{"formula": "CaMg2Al2Se6", "sg": "P1", "xc": "optPBE-vdW", "volume of the unit cell [Å³]": 314.8, "number of formula units Z": 1}
{"formula": "SrCaHf2O6", "sg": "P4/mmm", "xc": "SevenNet-0 (machine-learned potential)", "volume of the unit cell [Å³]": 140.2, "number of formula units Z": 1}
{"formula": "Na2Tb3Mg2Zr2B8", "sg": "P-3m1", "xc": "r2SCAN+rVV10", "volume of the unit cell (17 atoms) [Å³]": 269.4}
{"formula": "Ti2MnB6", "sg": "R-3m", "xc": "PBEsol", "volume of the unit cell (hexagonal axes, 27 atoms) [Å³]": 219.2}
{"formula": "Rb3K2Fe3O6", "sg": "I-42d", "xc": "PBE+U", "volume of the unit cell [Å³]": 1119, "number of atoms in the cell": 56}
{"formula": "ICl3", "sg": "P21/c", "xc": "r2SCAN+rVV10", "volume of the unit cell [Å³]": 481.4, "number of formula units Z": 4}
{"formula": "Sr8Sc4Ga4O19", "sg": "Cm", "xc": "r²SCAN", "volume of the unit cell (70 atoms) [Å³]": 1012}
{"formula": "Bi2O2(TeO3)", "sg": "Aem2", "xc": "r2SCANh", "volume of the unit cell (64 atoms) [Å³]": 1067, "volume per atom [Å³]": 16.67}
{"formula": "Li5TlO4", "sg": "I-42m", "xc": "r2SCANh", "volume of the unit cell (20 atoms) [Å³]": 207.6}
{"formula": "YFe2N2", "sg": "P-3m1", "xc": "r²SCAN", "volume of the unit cell (Z = 1) [Å³]": 59.55}
{"formula": "As2Te3", "sg": "C2/m", "xc": "PBE+D3(BJ)", "volume of the unit cell [Å³]": 548.3, "number of atoms in the cell": 20, "volume per atom [Å³]": 27.41}
{"formula": "LaTa2Ru3", "sg": "P4/mmm", "xc": "HSE06", "volume of the unit cell [Å³]": 106.9, "number of formula units Z": 1, "volume per atom [Å³]": 17.82}
{"formula": "Li2SiF6", "sg": "P-31m", "xc": "HSE06", "volume of the unit cell (9 atoms) [Å³]": 82.89}
{"formula": "PbCdSe2O6", "sg": "Pm", "xc": "PBEsol", "volume of the unit cell [Å³]": 144.8, "number of formula units Z": 1}
{"formula": "LaHg2", "sg": "P6/mmm", "xc": "PBEsol", "volume of the unit cell [Å³]": 75.93, "number of atoms in the cell": 3}
{"formula": "Li3ErY2Te6", "sg": "C2/m", "xc": "r2SCAN+rVV10", "volume of the unit cell [Å³]": 677.0, "number of formula units Z": 2}
{"formula": "LaSO", "sg": "Cmce", "xc": "SevenNet-0 (machine-learned potential)", "volume of the unit cell [Å³]": 471.2, "number of atoms in the cell": 24}
{"formula": "LaLuAl2O6", "sg": "P4/mmm", "xc": "r²SCAN", "volume of the unit cell [Å³]": 103.1, "number of formula units Z": 1, "volume per atom [Å³]": 10.31}
{"formula": "LaScO3", "sg": "P3m1", "xc": "PBE", "volume of the unit cell (Z = 1) [Å³]": 71.05}
{"formula": "Hg2SeTe", "sg": "P3m1", "xc": "PBEsol", "volume of the unit cell [Å³]": 127.3, "number of atoms in the cell": 4, "volume per atom [Å³]": 31.82}
{"formula": "ZrSi7C8", "sg": "Pm", "xc": "PET-OMAD-S (machine-learned potential)", "volume of the unit cell [Å³]": 176.8, "number of atoms in the cell": 16}
{"formula": "Rb2WClI2Br3", "sg": "Fmm2", "xc": "r²SCAN", "volume of the unit cell (Z = 4) [Å³]": 1261}
{"formula": "Nb6MoW2Pt3", "sg": "Immm", "xc": "PBEsol", "volume of the unit cell [Å³]": 394.7, "number of formula units Z": 2, "volume per atom [Å³]": 16.45}
{"formula": "SrTiO3", "sg": "P4mm", "xc": "CHGNet 0.3.0 (machine-learned potential)", "volume of the unit cell [Å³]": 61.79, "number of atoms in the cell": 5}
{"formula": "LiLaNi", "sg": "Pnma", "xc": "r²SCAN", "volume of the unit cell (Z = 4) [Å³]": 246.0}
{"formula": "La2RhPtP2", "sg": "P-6m2", "xc": "PBEsol", "volume of the unit cell [Å³]": 121.6, "number of formula units Z": 1, "volume per atom [Å³]": 20.27}
{"formula": "GeSi2", "sg": "P-3m1", "xc": "r²SCAN", "volume of the unit cell (Z = 2) [Å³]": 125.3}
{"formula": "SnSi2N4", "sg": "P21/m", "xc": "GFN1-xTB (tight binding)", "remark": "doubtful: it relaxed to a cell whose proportions differ from the given one's by over 8%", "volume of the unit cell [Å³]": 171.2, "number of formula units Z": 2, "volume per atom [Å³]": 12.23}
{"formula": "MgSbS2Br", "sg": "C2/m", "xc": "r²SCAN", "volume of the unit cell [Å³]": 476.8, "number of atoms in the cell": 20, "volume per atom [Å³]": 23.84}
{"formula": "Co19Si8B4", "sg": "C2", "xc": "r²SCAN", "volume of the unit cell (Z = 2) [Å³]": 613.2}
{"formula": "HfTaSe4", "sg": "C2/m", "xc": "rev-vdW-DF2", "volume of the unit cell [Å³]": 277.8, "number of formula units Z": 2}
{"formula": "FeB-type ThSi", "xc": "r²SCAN", "volume of the unit cell [Å³]": 195.1, "number of formula units Z": 4}